DFT results

r2SCAN gives ordered FeGe0.5Si0.5(102) surface (P4/mmm) (spin-paired calculation) a work function of 4.8 eV.
r2SCAN gives Ca4ScZn5(100) surface (P4/mmm) (5 Zn termination above Ca4Sc) a work function of 3.9 eV.
PBEsol gives a nanosheet of WReSeS3 (remark: doubtful) a work function of 4.2 eV.
r2SCAN predicts that D88 Zr5Si3(10-10) surface (Zr termination above Zr and Si) has a work function of 3.5 eV.
r2SCAN gives Pd5Cu2In2(100) surface (P4_2/mnm) a work function of 4.3 eV.
r2SCAN predicts that Li2PtIn(111) surface (F-43m) (Li termination above In) has a work function of 2.9 eV.
r2SCAN gives the (100) surface of Th2Al2C3 (Pnnm) a work function of 3.4 eV.
r2SCAN predicts that TbCu4Au(110) surface (F-43m) (half a plane of Cu termination above TbCu2Au) has a work function of 4.2 eV.